Calculations on In₂NP [P3m1] with PBE yield a unit cell volume of 251.4 Å³ and a number of atoms in the cell of 12.

Calculations on KIrF₆ [R3̄m] with r2SCAN+rVV10 yield a unit cell volume (hexagonal axes) of 345.2 Å³, a number of formula units Z of 3 and a volume per atom of 14.38 Å³.

Calculations on CaLaAgZn [F4̄3m] with r2SCAN yield a unit cell volume of 414.7 Å³ and a number of atoms in the cell of 16.

With r2SCAN, we obtain for LiMg₂La [Fm3̄m] a conventional cell volume (Z = 4) of 425.1 Å³.

Calculations on TaWSSe₃ [P3m1] with PBE+D3(BJ) yield a unit cell volume of 119.7 Å³ and a number of atoms in the cell of 6.

Calculations on TaRhIrAl [I-4m2] with r2SCAN yield a cell volume of 118.8 Å³, a number of atoms in the cell of 8 and a volume per atom of 14.85 Å³.

With r2SCAN+D3, we obtain for marcasite-type RuP₂ a volume of the conventional unit cell of 86.28 Å³ and a number of atoms in the cell of 6.

Calculations on GeFBr [C2/m] with r2SCAN+rVV10 yield a unit cell volume of 284.8 Å³ and a number of atoms in the cell of 12.

Calculations on Zn₃IrSn₈ [Pm3̄m] with r2SCAN+SOC yield a cell volume of 287.3 Å³ and a number of atoms in the cell of 12.

With HSE06, we obtain for SrPdSb [P6̄m2] a volume of the unit cell (3 atoms) of 82.60 Å³.

With PBE, we obtain for scheelite-type LuVO₄ [I4₁/a] a unit-cell volume of 275.3 Å³, a number of atoms in the cell of 24 and a volume per atom of 11.47 Å³.

Calculations on In2WO6 [P42/mnm] with PBE yield a volume of the conventional unit cell of 229.5 Å³, a number of atoms in the cell of 18 and a volume per atom of 12.75 Å³.

Calculations on Sc₂O [P3̄m1] with SCAN+rVV10 yield a conventional cell volume (3 atoms) of 46.46 Å³.

With PBE+U, we obtain for orthoferrite TbFeO₃ a conventional cell volume (Z = 4) of 233.4 Å³.

With PBEsol, we obtain for CaBr₂ [Pnma] a volume of the unit cell (Z = 4) of 394.3 Å³.

Calculations on Li₂ZnAl₂S₅ [P2₁] with r2SCANh yield a unit cell volume (Z = 4) of 788.8 Å³ and a volume per atom of 19.72 Å³.

With rSCAN, we obtain for Ta4WC2N3 [P3m1] a unit cell volume (10 atoms) of 108.4 Å³.

With r2SCAN, we obtain for Na2MnTe2 [P3m1] a volume of the conventional unit cell (Z = 1) of 149.4 Å³ and a volume per atom of 29.88 Å³.

With PBEsol, we obtain for Au6Cu7 [R-3m] a unit-cell volume (hexagonal axes) of 545.7 Å³ and a number of formula units Z of 3.

Calculations on AuAl₈ [I4/mmm] with EAM (force field) yield a cell volume of 301.3 Å³ and a number of atoms in the cell of 18.

With SevenNet-l3i5 (machine-learned potential), we obtain for BaAg₂Se₂ [P3̄m1] a cell volume (5 atoms) of 137.6 Å³ and a volume per atom of 27.53 Å³.

Calculations on Be₂MnO₃ [Aea2] with r2SCAN+U yield a unit cell volume (Z = 4) of 208.6 Å³.

With HISS, we obtain for BeHg₂Te₃ [Cmc2₁] a volume of the unit cell of 713.8 Å³ and a number of formula units Z of 4.

Calculations on In₂GaAlN₄ [Amm2] with PBEsol yield a cell volume of 208.7 Å³ and a number of atoms in the cell of 16.

With r2SCAN, we obtain for LiTaNb2O8 [P-1] a unit cell volume of 549.9 Å³, a number of formula units Z of 4 and a volume per atom of 11.46 Å³.

With WC, we obtain for YInAl₂O₆ [Cm] a unit cell volume (Z = 2) of 226.1 Å³ and a volume per atom of 11.31 Å³.

Calculations on NiMnF₄ [P2₁2₁2] with r2SCAN+U yield a unit cell volume of 143.3 Å³ and a number of atoms in the cell of 12.

Calculations on Cu₂InSeS₂ [Cc] with r2SCAN yield a unit cell volume (Z = 4) of 499.9 Å³.

Calculations on Mn₃Ta₂O₈ [I4₁/a] with rVV10 yield a conventional cell volume of 1272 Å³ and a number of atoms in the cell of 104.

With r2SCAN, we obtain for LaNi4Cu2Ge2 [Cmcm] a conventional cell volume (Z = 4) of 540.0 Å³.

Calculations on Cd2HgSe3 [P3m1] with r2SCAN yield a cell volume V (Z = 1) of 175.0 Å³ and a volume per atom of 29.16 Å³.

With PBEsol, we obtain for In₂GaAs₃ [P3m1] a unit cell volume (6 atoms) of 158.1 Å³ and a volume per atom of 26.36 Å³.